Calculated properties

Formula	Symmetry	Theory	Remark	Result
orthorhombic BaNi2P4	-	DFT-r2SCAN	-	energy above hull (E_hull) 0.0 meV per atom; atomization energy per atom 4.32 eV atom⁻¹; density of states at the Fermi energy 0.27 per eV per atom; Sommerfeld constant without mass enhancement 4.48 mJ/(mol K²); density 5.12 g/cm^3
CoPd3	P4/mmm	DFT-r2SCAN	-	energy above hull (E_hull) 4 meV per atom; atomization energy per atom 4.28 eV atom⁻¹; density of states at the Fermi energy 0.93 per eV per atom; Sommerfeld constant without mass enhancement 8.72 mJ/(mol K²); density 11.16 g/cm^3
YMn2SiN	Cmcm	DFT-r2SCAN	-	energy above hull (E_hull) 88 meV per atom; atomization energy per atom 4.91 eV atom⁻¹; density of states at the Fermi energy 0.32 per eV per atom; Sommerfeld constant without mass enhancement 3.70 mJ/(mol K²); density 5.63 g/cm^3
Y2Cu2Bi	P4/mbm	DFT-r2SCAN	-	energy above hull (E_hull) 122 meV per atom; atomization energy per atom 4.14 eV atom⁻¹; density of states at the Fermi energy 0.43 per eV per atom; Sommerfeld constant without mass enhancement 5.05 mJ/(mol K²); density 7.77 g/cm^3; formation energy with SOC -0.454 eV atom⁻¹
Y2AuGe	P21/m	DFT-r2SCAN	-	energy above hull (E_hull) 29 meV per atom; atomization energy per atom 4.85 eV atom⁻¹; density of states at the Fermi energy 0.70 per eV per atom; Sommerfeld constant without mass enhancement 6.64 mJ/(mol K²); density 7.82 g/cm^3; formation energy with SOC -0.982 eV atom⁻¹
Ba2SrRuO6	Fm-3m	DFT-r2SCAN	-	energy above hull (E_hull) 14 meV per atom; atomization energy per atom 5.26 eV atom⁻¹; density of states at the Fermi energy 0.64 per eV per atom; Sommerfeld constant without mass enhancement 15.1 mJ/(mol K²); density 5.95 g/cm^3
Ba2MgRh4Sn3	P-4m2	DFT-r2SCAN	-	energy above hull (E_hull) 61 meV per atom; atomization energy per atom 4.34 eV atom⁻¹; density of states at the Fermi energy 0.46 per eV per atom; Sommerfeld constant without mass enhancement 10.8 mJ/(mol K²); density 7.72 g/cm^3; formation energy with SOC -0.609 eV atom⁻¹
NiPdSi	P-62m	DFT-r2SCAN	-	energy above hull (E_hull) 41 meV per atom; atomization energy per atom 5.08 eV atom⁻¹; density of states at the Fermi energy 0.23 per eV per atom; Sommerfeld constant without mass enhancement 1.65 mJ/(mol K²); density 8.60 g/cm^3
Nb12Pd3In	Pmmm	DFT-r2SCAN	-	energy above hull (E_hull) 50 meV per atom; atomization energy per atom 5.87 eV atom⁻¹; density of states at the Fermi energy 1.24 per eV per atom; Sommerfeld constant without mass enhancement 46.9 mJ/(mol K²); density 9.11 g/cm^3
Ti5Mo3	Pmm2	DFT-r2SCAN	-	energy above hull (E_hull) 60 meV per atom; atomization energy per atom 5.07 eV atom⁻¹; density of states at the Fermi energy 1.42 per eV per atom; Sommerfeld constant without mass enhancement 26.72 mJ/(mol K²); density 6.69 g/cm^3
LaYAu2Ga2	P-3m1	DFT-r2SCAN	-	energy above hull (E_hull) 26 meV per atom; atomization energy per atom 4.32 eV atom⁻¹; density of states at the Fermi energy 0.44 per eV per atom; Sommerfeld constant without mass enhancement 6.18 mJ/(mol K²); density 9.45 g/cm^3; formation energy with SOC -0.914 eV atom⁻¹
Sc6Rh5Ir	Cmmm	DFT-r2SCAN	-	energy above hull (E_hull) 2 meV per atom; atomization energy per atom 5.96 eV atom⁻¹; density of states at the Fermi energy 0.26 per eV per atom; Sommerfeld constant without mass enhancement 7.3 mJ/(mol K²); density 8.17 g/cm^3; formation energy with SOC -1.080 eV atom⁻¹
Ca3Sn2	P4/mbm	DFT-r2SCAN	-	energy above hull (E_hull) 59 meV per atom; atomization energy per atom 3.25 eV atom⁻¹; density of states at the Fermi energy 0.44 per eV per atom; Sommerfeld constant without mass enhancement 5.15 mJ/(mol K²); density 3.77 g/cm^3; formation energy with SOC -0.703 eV atom⁻¹
W3Mo4Cr	P4/mmm	DFT-r2SCAN	-	energy above hull (E_hull) 74 meV per atom; atomization energy per atom 6.17 eV atom⁻¹; density of states at the Fermi energy 0.53 per eV per atom; Sommerfeld constant without mass enhancement 9.92 mJ/(mol K²); density 13.41 g/cm^3; formation energy with SOC 0.076 eV atom⁻¹
La2AsP	P4/mmm	r2SCAN+rVV10	-	energy above hull (E_hull) 7 meV per atom; atomization energy per atom 5.59 eV atom⁻¹; density of states at the Fermi energy 0.018 per eV per atom; Sommerfeld constant without mass enhancement 0.16 mJ/(mol K²); density 5.57 g/cm^3
TbIrGe2	Immm	DFT-r2SCAN	4f levels left out	energy above hull (E_hull) 0.0 meV per atom; density of states at the Fermi energy 0.29 per eV per atom; Sommerfeld constant without mass enhancement 2.68 mJ/(mol K²); density 10.87 g/cm^3; formation energy with SOC -0.884 eV atom⁻¹